cubic La4Pt3 [I-43d]; PET-MAD, harmonic, at constant volume, on a structure that the potential relaxed and DFT didn't; MLIP harmonic C_V(298 K) 172.9 J/(mol K)
cubic GdTi3H8 [Pm-3m], element: H; a learned potential, harmonic, at constant volume, on a structure that the potential relaxed and DFT didn't; MLIP harmonic C_V(298 K) 114 J/(mol K)
monoclinic ZnOH2I2 [P21]; a learned potential, harmonic, at constant volume, on a structure that the potential relaxed and DFT didn't; MLIP harmonic C_V(298 K) 114.0 J/(mol K)
Li5BC2 [C2/m]; a learned potential, harmonic, at constant volume, on a structure that the potential relaxed and DFT didn't; MLIP harmonic C_V(298 K) 139.2 J/(mol K)